Q: What does r²SCAN+U give for Ca3CeTi4O12 in Pm?
A: The Ce 5d PDOS per atom integrated over occupied states is 1.2, the Ce 5d-band center vs. E_F (occupied states) is -6.01 eV, the Ce 4f PDOS per atom integrated over occupied states is 1.2, the Ce 4f-band center vs. E_F (occupied states) is -1.34 eV, the Ti 3d PDOS per atom integrated over occupied states is 2.0 and the Ti 3d-band center vs. E_F (occupied states) is -5.94 eV.